Computed values

Mn3Ni5 (space group Cmmm, No. 65) / r2SCAN / volume of the conventional unit cell (Z = 2): 183.8 Å³
SrMnSnSb (space group Cmcm, No. 63) / r2SCAN / unit-cell volume: 459.0 Å³ / number of atoms in the cell: 16
In2Br4ICl (space group Cm) / HSE06+D3 / cell volume V: 532.1 Å³ / number of atoms in the cell: 16
ZrGa (space group I41/amd, No. 141) / r2SCAN / unit-cell volume (16 atoms): 373.9 Å³
Mg4Bi2O (space group I4/mmm, No. 139) / vdW-DF3-opt1 / unit cell volume (14 atoms): 282.1 Å³
Ir3Co2 (space group Cmmm) / HSE06 / unit cell volume (Z = 2): 134.4 Å³
LaOs (space group P63/mmc, No. 194) / r²SCAN+rVV10 / unit cell volume (Z = 4): 213.8 Å³ / volume per atom: 26.72 Å³
KMo3O9 (space group C2/m, No. 12) / r²SCAN+rVV10 / unit cell volume: 303.9 Å³ / number of atoms in the cell: 26
SrLaAgIn (space group F-43m) / WC / volume of the unit cell (16 atoms): 464.4 Å³
Hg4Zn2S3Te3 (space group P3m1, No. 156) / r2SCAN / unit cell volume (Z = 1): 340.4 Å³
K3NbO4 (space group I4/mmm, No. 139) / PBEsol / unit cell volume: 252.2 Å³ / number of atoms in the cell: 16 / volume per atom: 15.76 Å³
Cs2NiO2 (space group I4/mmm) / r²SCAN+rVV10 / unit cell volume (Z = 2): 254.4 Å³
LaHfTaO6 (space group P312, No. 149) / r²SCANh / conventional cell volume: 128.5 Å³ / number of formula units Z: 1 / volume per atom: 14.28 Å³
matlockite-type barium hydride chloride / PBEsol / conventional cell volume: 133.2 Å³ / number of atoms in the cell: 6
TaWS2Te2 (space group P3m1, No. 156) / r²SCAN+D3(BJ) / volume of the unit cell: 263.9 Å³ / number of formula units Z: 2
Cs4As3Cl3 (space group Cm, No. 8) / PBEsol / volume of the unit cell: 806.4 Å³ / number of atoms in the cell: 20 / volume per atom: 40.32 Å³
PoOBr2 (space group C2/m, No. 12) / r²SCAN+rVV10 / cell volume V (Z = 4): 450.7 Å³
Li4GeO4 (space group Cmcm) / rigid-ion Morse (force field) / unit-cell volume: 353.1 Å³ / number of formula units Z: 4
Nb2PbS (space group Imm2, No. 44) / SevenNet-0 (machine-learned potential) / cell volume V (8 atoms): 154.9 Å³
barium diselenide (space group C2/c, No. 15) / r²SCANh / cell volume V: 404.5 Å³ / number of formula units Z: 4
face-centered cubic elemental silver / PET-OMAD-S (machine-learned potential) / cell volume: 66.40 Å³ / number of atoms in the cell: 4
MoSnO4 (space group P213, No. 198) / r²SCAN+rVV10 / unit cell volume: 373.1 Å³ / number of formula units Z: 4
Cd3Hg3S5Te (space group P3m1, No. 156) / PET-OMat-S (machine-learned potential) / unit cell volume: 337.4 Å³ / number of atoms in the cell: 12 / volume per atom: 28.11 Å³
AgAl3V2O10 (space group R-3m, No. 166) / r²SCAN+rVV10 / unit cell volume (hexagonal axes, Z = 3): 541.9 Å³ / volume per atom: 11.29 Å³
In2O3 (space group C2/m) / CHGNet 0.3.0 (machine-learned potential) / cell volume (20 atoms): 275.7 Å³ / volume per atom: 13.79 Å³
Co2GeAs5 (space group C2/m) / r2SCAN / cell volume V: 554.2 Å³ / number of atoms in the cell: 32 / volume per atom: 17.32 Å³
CaCu5-type LaCo5 / SevenNet-l3i5 (machine-learned potential) / unit cell volume (6 atoms): 87.28 Å³
Cu2ZnGeTe4 (space group C2, No. 5) / PET-MAD-S 1.6 (machine-learned potential) / conventional cell volume (Z = 2): 436.2 Å³
Pt5Ge2 (space group C2/c, No. 15) / PBEsol / cell volume V (Z = 4): 444.4 Å³
Y2IrCu (space group P21/m, No. 11) / r2SCAN / unit cell volume: 171.8 Å³ / number of atoms in the cell: 8
NaLi3F4 (space group Pm-3m, No. 221) / PBE+D3 / unit-cell volume: 76.14 Å³ / number of atoms in the cell: 8
Mn3CoGa4 (space group P4/mmm, No. 123) / PBEsol / unit cell volume (8 atoms): 99.63 Å³ / volume per atom: 12.45 Å³